Crystal	Space group	Theory	Convex hull distance ΔE<sub>hull</sub> [meV per atom]	E<sub>coh</sub> per atom [eV per atom]	Total density of states (TDOS) at E<sub>F</sub> [per eV per atom]	Bare Sommerfeld coefficient [mJ/(mol K²)]	Density [g/cm^3]	SOC-corrected formation energy [eV per atom]
Sn<sub>3</sub>Ag<sub>4</sub>Ba<sub>2</sub>Sb	P-4m2	DFT (r2SCAN)	72	3.22	0.49	11.5	7.27	-0.430